Calculated properties

Compound	Symmetry	Theory	Result
monoclinic Fr2Pb3I8	C2/m	r2SCAN+rVV10	unit-cell volume 1358 Å³; number of formula units Z 2
orthorhombic MoCo2	Cmcm	r²SCAN	unit-cell volume 141.1 Å³; number of formula units Z 4
hexagonal CaPd2	P6_3/mmc	r²SCAN	unit-cell volume (Z = 4) 225.8 Å³; volume per atom 18.82 Å³
tetragonal LaRh2P2	I4/mmm	PET-OMat-S (machine-learned potential)	unit-cell volume 176.7 Å³; number of formula units Z 2